Computed values

| compound | space group | functional | remark | maximum zone-center phonon frequency (no LO-TO splitting) [cm⁻¹] |
|---|---|---|---|---|
| K2LiCrH6 | P-3m1 | WC | without LO-TO splitting | 1518 |
| hexagonal TaRhCo | P6₃/mmc | GGA-PBEsol | without LO-TO splitting | 264 |
| trigonal SrMnTeO₆ | P312 | HSE | without LO-TO splitting | 722 |
| monoclinic Ti₂PoO₆ | C2 | r2SCANh | without LO-TO splitting | 754 |
| monoclinic Ba₂CaSnS₄ | P2/m | r2SCAN+rVV10 | has imaginary modes; without LO-TO splitting | 241 |
| Au2InSn | R3m | PET-OMAD-S (machine-learned potential) | without LO-TO splitting | 140 |
| tetragonal YFe₂SiP | I4mm | MACE-MPA-0 (machine-learned potential) | without LO-TO splitting | 363 |
| triclinic FeIn₂TeSe₃ | P1 | r2SCAN+rVV10 | without LO-TO splitting | 227 |